DFT results

* VMg5O6 [C2/m, monoclinic]: LAK (remark: other calculations of this phase find no net moment) total spin moment per formula unit 3.0 μB
* lithium tetrafluoroborate [I-4, tetragonal]: DFT-r2SCAN net moment 0.00 μB/formula unit
* MnSc4CuSe8 [R3m, rhombohedral]: DFT-r2SCAN (remark: another spin order may be lower) net magnetisation per formula unit 4.00 μB
* CoMo [R-3m, rhombohedral]: DFT-PBEsol (remark: not the ground state) total spin moment 0.28 μB per formula unit
* Sc4Ba3O9 [R-3, rhombohedral]: DFT-r2SCAN total spin moment 0.00 μB/formula unit
* MgV2CN2 [P63/mmc]: DFT-PBEsol magnetic moment 0.00 μB per formula unit
* InScO3 [R-3, rhombohedral]: DFT-HSE06 total magnetic moment 0.00 μB per formula unit
* dicalcium cuprate [Immm, orthorhombic]: PBE0 (remark: in its own antiferromagnetic order) magnetic moment per formula unit 0.00 μB